Computed values

GaAs (gallium arsenide), B_Ga–Zn_Ga pair / HSE06 / association energy (p-type limit, EF = Ev, positive means attraction): 0.03 eV / association energy (EF = Ev + Eg/2, positive means attraction): 0.03 eV / association energy (n-type limit, EF = Ec, positive means attraction): 0.03 eV / association energy (neutral defects, positive means attraction): 0.03 eV
CoSr₂O₂Cl₂ (I4/mmm) / r2SCAN+U / largest spin magnetic moment in an atom-centered sphere: 2.48 Bohr magnetons
Sr3Mg2P4 (C2/m) / r2SCAN / E_form: -1.15 eV atom⁻¹
GaB₃As₄ (R3m), pressurized to 10 GPa / PET-MAD-S 1.6 (machine-learned potential) / minimum optical phonon frequency ω_min at the Γ point (imaginary modes negative): 64.64 cm^-1
orthorhombic silver sulfate, Cd_Ag center, at the allowed chemical potentials that minimize its formation energy / r2SCAN with HSE06 band edges (remark: further charges may be stable) / formation energy in the -1 charge state with the Fermi level at the valence band maximum: 5.36 eV
PtSr₂Ge(103) surface (P2₁/m), PtSr2Ge-terminated, with PtSr2Ge beneath / r2SCAN / mean tensile surface stress (τ11 + τ22)/2: 1.0 N/m
Pt₆B (Fddd) / r2SCAN / ε2^inter(0.5 eV): 111 / ε2^inter(0.75 eV): 56 / ε2^inter(1 eV): 37 / ε2^inter(1.25 eV): 27 / ε2^inter(1.5 eV): 22 / ε2^inter(2 eV): 17
SnCo₃Ti₂(101̄0) surface (P3̄m1) / r2SCAN / surface energy: 2.37 J/m²